Calculated properties

- Be3N2 (P63/mmc): r2SCAN+rVV10 formation energy -1.2 eV per atom [expt.: formation enthalpy = -1.184 eV/atom (β, hexagonal, 298 K)]
- KAgS (P4/nmm, #129): r2SCAN meta-GGA formation energy -0.8 eV per atom
- ScCrO3 (R-3): r2SCAN+U formation energy -3.1 eV per atom
- CrGeO4 (C2/m, #12): r2SCAN+U formation energy -2.0 eV per atom
- Mg2In (I41/amd): r2SCAN meta-GGA formation energy -0.1 eV per atom
- NaSrP (P-62m, #189): DFT-LDA (remark: doubtful: it includes the strain energy of another functional's geometry) formation energy -0.9 eV per atom
- BaCa2N2 (P-3m1, #164): r2SCAN meta-GGA formation energy -0.8 eV per atom
- Ru4AlSi3 (Im-3m, #229): optB88-vdW (remark: doubtful: it includes the strain energy of another functional's geometry) formation energy -0.5 eV per atom
- Li2ScCuSb2 (P3m1, #156): r2SCAN meta-GGA formation energy -0.7 eV per atom
- NiReF6 (R-3): PBE+U formation energy -2.4 eV per atom
- KSiBO4 (Pna2_1, #33): r2SCAN meta-GGA formation energy -2.7 eV per atom
- BaAlGeH (P-3m1, #164): r2SCAN+rVV10 formation energy -0.6 eV per atom
- KH3Cl4 (R3m): r2SCAN+rVV10 formation energy -1.0 eV per atom
- Na6(C2)(CN2)2 (C2/m): r2SCAN meta-GGA formation energy -0.4 eV per atom
- Li3Mg2Co3O8 (R-3m, #166): r2SCAN+rVV10 formation energy -2.1 eV per atom
- AgBiOCl2 (P21/m): r2SCAN+rVV10 formation energy -1.2 eV per atom